DFT results

crystal	space group	method	remark	result
PrAl₃C₃	P-6m2, #187	DFT-r2SCAN	-	volume of the conventional unit cell 92.05 Å³; number of atoms in the cell 7
TiTaN₃	Amm2, #38	DFT-r2SCAN	-	volume of the conventional unit cell 972.0 Å³; number of formula units Z 16
ZrPCl	P3m1, #156	DFT (LDA)	-	volume of the conventional unit cell 66.04 Å³; number of formula units Z 1
La2CdSi	Pmmm	DFT-r2SCAN	-	volume of the conventional unit cell 110.7 Å³; number of atoms in the cell 4
Ba₂Sc₂Ag₂S₄TeSe	Amm2, #38	rMS-RPBEl	-	volume of the conventional unit cell 624.2 Å³; number of formula units Z 2; volume per atom 26.01 Å³
PbHg₃SSe₃	P3m1, #156	DFT-PBEsol	-	volume of the conventional unit cell (Z = 1) 240.7 Å³; volume per atom 30.09 Å³
CrNbTe₄	P2/m, #10	r2SCAN+rVV10	-	volume of the conventional unit cell 164.9 Å³; number of atoms in the cell 6
NiVOF₅	P3₂, #145	PBE+U	-	volume of the conventional unit cell (24 atoms) 315.4 Å³
TaNbAl₆	P4/mmm, #123	PET-OMAD-S (machine-learned potential)	-	volume of the conventional unit cell 124.9 Å³; number of formula units Z 1
WMo₂S₂Se₄	Cm, #8	rVV10	-	volume of the conventional unit cell (18 atoms) 367.5 Å³
Ca2ScCu9	C2/m	MACE-MPA-0 (machine-learned potential)	-	volume of the conventional unit cell 381.6 Å³; number of atoms in the cell 24
Hg2SSe	R-3m	DFT-PBE	-	volume of the conventional unit cell (hexagonal axes) 276.8 Å³; number of formula units Z 3
CdMnTe₂	P4/mmm, #123	PET-OMat-S (machine-learned potential)	not the ground state	volume of the conventional unit cell 107.5 Å³; number of atoms in the cell 4
Pd₄SiGe₃	R3, #146	DFT-PBE	-	volume of the conventional unit cell (hexagonal axes) 379.1 Å³; number of formula units Z 3
ordered Cd₀.₅Zn₀.₅Se	P-4m2, #115	PBE+D3(BJ)	-	volume of the conventional unit cell (4 atoms) 101.4 Å³
InGa2AlP4	I-4	GFN1-xTB (tight binding)	-	volume of the conventional unit cell (16 atoms) 365.4 Å³
Rb₂SnBrCl₅	I4mm, #107	DFT-PBEsol	-	volume of the conventional unit cell (Z = 2) 531.9 Å³
Cd2SnSiAs4	I-4	r2SCAN+rVV10	-	volume of the conventional unit cell (16 atoms) 412.2 Å³; volume per atom 25.76 Å³
TaNbMn4Sn2	P4/mmm	DFT-r2SCAN	-	volume of the conventional unit cell 131.3 Å³; number of atoms in the cell 8
BaMgCu	P4/nmm, #129	DFT-r2SCAN	-	volume of the conventional unit cell (Z = 2) 182.0 Å³
CaPbHf₂O₆	Imm2, #44	DFT-PBEsol	-	volume of the conventional unit cell 264.7 Å³; number of formula units Z 2
antiperovskite Ca₃BiN	Pm-3m, #221	DFT-PBEsol	-	volume of the conventional unit cell (5 atoms) 113.8 Å³
Th₃Al₂C₂	I4/mmm, #139	DFT-r2SCAN	-	volume of the conventional unit cell 295.1 Å³; number of formula units Z 2
alpha-cesium antimony chloride	P321, #150	SCAN	-	volume of the conventional unit cell (Z = 1) 465.1 Å³
hcp Ru	P63/mmc	DFT-PBE	-	volume of the conventional unit cell 27.52 Å³; number of atoms in the cell 2; volume per atom 13.76 Å³
ZnNiFe₄O₈	R3m, #160	rigid-ion Morse (force field)	-	volume of the conventional unit cell (hexagonal axes) 423.8 Å³; number of atoms in the cell 42
MgAuO₂	C2/m, #12	DFT-r2SCAN	-	volume of the conventional unit cell 193.7 Å³; number of atoms in the cell 16
cubic Laves phase HfNi₂	-	DFT-r2SCAN	-	volume of the conventional unit cell (24 atoms) 322.4 Å³
diamond cubic silicon	-	SCAN	-	volume of the conventional unit cell (8 atoms) 160.4 Å³
LuHfNi₂Ga₄	Amm2, #38	DFT-PBEsol	-	volume of the conventional unit cell 244.6 Å³; number of formula units Z 2
chalcopyrite copper indium telluride	-	DFT-PBEsol	-	volume of the conventional unit cell 473.7 Å³; number of atoms in the cell 16; volume per atom 29.60 Å³
Ag2MgSiTe4	I-4	DFT-r2SCAN	-	volume of the conventional unit cell (16 atoms) 500.0 Å³